First-principles data

According to SevenNet-0 (machine-learned potential), LaYSc2O6 (P4/mmm) has a volume of the unit cell (10 atoms) of 133.0 Å³.

At the PBE level, PdCo5 (P-6m2) shows a volume of the unit cell of 70.84 Å³ and a number of formula units Z of 1.

According to r²SCAN+rVV10, CmWO3N (P1) has a volume of the unit cell of 158.2 Å³, a number of atoms in the cell of 12 and a volume per atom of 13.18 Å³.

At the LDA level, magnesium cadmium tin oxide (Mg2CdSn5O8) (Pm, no. 6) shows a volume of the unit cell (16 atoms) of 264.6 Å³.